At the DFT-r2SCAN level, SrCa8Pd6 (space group R-3) shows an energy of formation of -0.5 eV/atom.
At the DFT-r2SCAN level, KLiYF5 (space group P21/c) shows an energy of formation of -3.8 eV/atom.
At the DFT (LDA) level, Sc2Y2Ge2N (space group I4/mmm) shows an energy of formation of -1.4 eV/atom.
At the DFT-PBEsol level, ordered NiZr0.5Ti0.5 (space group Pm) (SL with (m, n) = (1, 1)) shows an energy of formation of -0.4 eV/atom.
At the DFT-r2SCAN level, AlCo8Si4 (space group R-3m) shows an energy of formation of -0.3 eV/atom.
At the PET-OMAD-S (machine-learned potential) level, Sc2C (space group P-3m1) shows an energy of formation of -0.5 eV/atom.
At the DFT-r2SCAN level, NiPt2O6 (space group P-31m) shows an energy of formation of -0.6 eV/atom.
According to DFT (LDA), monoclinic Cu2SiS3 (space group Cc) (remark: doubtful: it includes the strain energy of another functional's geometry) has an energy of formation of -0.6 eV/atom.
At the DFT-r2SCAN level, Zn10Rh18CrB8 (space group P4/mbm) shows an energy of formation of -0.4 eV/atom.
According to DFT-r2SCAN, Ca2CuAu3Zn4 (space group P-4m2) has an energy of formation of -0.5 eV/atom.
According to DFT-r2SCAN, BiScO3 (space group R3c) has an energy of formation of -2.5 eV/atom.
According to r2SCAN+U+rVV10, NiMgLa2O6 (space group R-3) has an energy of formation of -2.8 eV/atom.
At the DFT-r2SCAN level, NbC6 (space group R-3m) shows an energy of formation of 0.4 eV/atom.
According to DFT-r2SCAN, YRu (space group P63/mmc) has an energy of formation of -0.3 eV/atom.
According to DFT-HSE06, Ge3C (space group R-3m) has an energy of formation of 0.6 eV/atom.
According to DFT-r2SCAN, ZrSnP2O8 (space group C2/m) has an energy of formation of -2.6 eV/atom.
At the DFT-r2SCAN level, IrPtPd2Ge4 (space group Pm) shows an energy of formation of -0.4 eV/atom.
According to DFT-r2SCAN, Pt7Co (space group Fm-3m) has an energy of formation of -0.1 eV/atom.
According to DFT-r2SCAN, ScHfSi (space group I4/mmm) has an energy of formation of -0.6 eV/atom.
At the DFT-HSE06 level, Ga5AgTa2 (space group P4/mmm) shows an energy of formation of 0.0 eV/atom.
At the optB88-vdW level, Ca2Al2Te5 (space group P-3m1) (remark: doubtful: it includes the strain energy of another functional's geometry) shows an energy of formation of -1.0 eV/atom.
At the r2SCAN+U+rVV10 level, KLiFeBr5 (space group C2/c) shows an energy of formation of -1.2 eV/atom.
At the r2SCAN+rVV10 level, C14H32N6 (space group P-1) shows an energy of formation of -0.1 eV/atom.
At the r2SCAN+rVV10 level, Pt3Ta (space group P2_1/m) shows an energy of formation of -0.8 eV/atom.